Calculated properties

## Ge₂SSe (space group P4/mmm, no. 123)
AM05 results
formation energy: -0.18 eV/atom

## NbWIr₆ (space group P6̄m2, no. 187)
r2SCAN results
formation energy: -0.53 eV/atom

## Dy₃AlC (space group Pm3̄m, no. 221)
r2SCAN results
formation energy: -0.53 eV/atom

## YHBr₃ (space group P2/c, no. 13)
r2SCAN+rVV10 results
formation energy: -1.65 eV/atom

## C₂₆H₃₄N₄ (space group P1̄, no. 2)
r2SCAN+rVV10 results
formation energy: -0.06 eV/atom

## MgHgZn2S4 (space group I-42m)
r2SCAN results
formation energy: -0.94 eV/atom

## Li₂ZnGeS₄ (space group Aem2, no. 39)
SevenNet-l3i5+D3(BJ) (machine-learned potential) results
formation energy: -0.99 eV/atom

## Cs₂SiO₂S (space group C2/m, no. 12)
r2SCAN+rVV10 results
formation energy: -2.15 eV/atom

## h-boron nitride (space group P6₃/mmc, no. 194)
r2SCAN+rVV10 results
formation energy: -1.41 eV/atom
observed: formation enthalpy -254.4 kJ/mol, or -1.318 eV/atom (hexagonal, 298 K)

## Ca₄Ta₂O₉ (space group Pbcn, no. 60)
r2SCAN results
formation energy: -3.29 eV/atom

## Sr₂Ir₂GaGe (space group P4mm, no. 99)
HSE06 results
remark: doubtful: it includes the strain energy of another functional's geometry
formation energy: -0.64 eV/atom

## NaAlSeS (space group C2, no. 5)
PBEsol results
formation energy: -1.10 eV/atom

## Nb2VCo3 (space group P63/mmc)
r2SCAN results
formation energy: -0.12 eV/atom

## Li₂BeSi (space group F4̄3m, no. 216)
PET-OMAD-S (machine-learned potential) results
formation energy: -0.17 eV/atom

## Mn2Pd2PtCu2 (space group C2/m)
r2SCAN results
formation energy: -0.36 eV/atom

## MgCd₃Hg₂Se₂Te₄ (space group P1, no. 1)
r2SCAN+D3(BJ) results
formation energy: -0.55 eV/atom

## Mo2SiGe (space group Cmmm)
PBEsol results
formation energy: 0.01 eV/atom

## Y3Ag2Ga3 (space group Cmcm)
r2SCAN results
formation energy: -0.59 eV/atom

## AgCuNiF₆ (space group P1̄, no. 2)
r2SCAN+U results
formation energy: -1.82 eV/atom

## Ti₉SnSi₂C₆ (space group R3m, no. 160)
r2SCAN results
formation energy: -0.91 eV/atom

## Ni₄Pt₅Zn (space group P4/mmm, no. 123)
r2SCAN results
formation energy: -0.22 eV/atom

## YZr₂Ru (space group Immm, no. 71)
r2SCAN results
formation energy: -0.28 eV/atom

## Bi₂InTe₄ (space group R3̄m, no. 166)
r2SCAN+rVV10 results
formation energy: -0.28 eV/atom

## Cd₂PbO₄ (space group C2/m, no. 12)
PBEsol results
formation energy: -0.97 eV/atom